- AgPbCl3 (R3c): r2SCAN+rVV10 volume of the unit cell (hexagonal axes, Z = 6) 812.4 Å³
- ScVH2 (Pmmm): PET-OMat-S (machine-learned potential) volume of the unit cell (Z = 1) 41.48 Å³, volume per atom 10.37 Å³
- BeTe2Zn (R3m): HSE06+D3 volume of the unit cell (hexagonal axes, 12 atoms) 292.2 Å³
- heazlewoodite (nickel subsulphide): r2SCAN+rVV10 volume of the unit cell (hexagonal axes) 194.7 Å³, number of atoms in the cell 15
- Ge3La3Sc (Cmce): DFT-r2SCAN volume of the unit cell (Z = 8) 1518 Å³, volume per atom 27.10 Å³
- AlAs3In6P4 (R3m): PET-OMat-S (machine-learned potential) volume of the unit cell (hexagonal axes, 42 atoms) 1130 Å³
- Bi2Se2Te (R3m): r2SCAN+D4 volume of the unit cell (hexagonal axes) 466.8 Å³, number of atoms in the cell 15
- ilmenite-type ZnSnO3 (R-3): SevenNet-l3i5 (machine-learned potential) volume of the unit cell (hexagonal axes) 357.9 Å³, number of atoms in the cell 30
- Cu3Pt (Pmm2): DFT-r2SCAN volume of the unit cell 50.47 Å³, number of formula units Z 1
- Ge2Sn2S3Se (R3m): PET-OMAD-S (machine-learned potential) volume of the unit cell (hexagonal axes) 530.6 Å³, number of atoms in the cell 24, volume per atom 22.11 Å³
- S7SeSn2Ta2 (P3m1): HSE06+D3(BJ) volume of the unit cell 241.8 Å³, number of formula units Z 1
- Co3Cs8MnN14Re2W2 (P1): DFT-r2SCAN volume of the unit cell (30 atoms) 627.0 Å³
- K2CeNp2S6 (C2/m): r2SCAN+rVV10 volume of the unit cell 638.7 Å³, number of formula units Z 2
- InO8P2Y (I-4m2): DFT-r2SCAN volume of the unit cell (Z = 2) 276.5 Å³, volume per atom 11.52 Å³
- AuHf2Sb3 (P-4m2): DFT-r2SCAN volume of the unit cell (Z = 1) 136.1 Å³
- B2Ir3Np (P6/mmm): DFT-r2SCAN volume of the unit cell (Z = 1) 81.12 Å³
- AlNbPd (I4mm): SevenNet-l3i5 (machine-learned potential) volume of the unit cell (Z = 2) 96.08 Å³, volume per atom 16.01 Å³
- MnFeSi4 (I422): MACE-MPA-0 (machine-learned potential) volume of the unit cell (Z = 2) 150.6 Å³, volume per atom 12.55 Å³
- AlCu2InO4 (C2/m): DFT-PBEsol volume of the unit cell 187.7 Å³, number of atoms in the cell 16, volume per atom 11.73 Å³
- AuC2Co2La4Pd (I4/mmm): DFT-HSE06 volume of the unit cell 410.8 Å³, number of formula units Z 2
- PdZr2AsTe2 (R3m): DFT-r2SCAN volume of the unit cell (hexagonal axes, Z = 3) 436.1 Å³
- wurtzite GaP (P63mc): DFT-PBE volume of the unit cell 83.36 Å³, number of atoms in the cell 4, volume per atom 20.84 Å³
- hcp metallic silver (P6_3/mmc): optB88-vdW volume of the unit cell 35.31 Å³, number of atoms in the cell 2
- C3Hf2Nb4 (C2/m): DFT-HSE06 volume of the unit cell (Z = 2) 262.7 Å³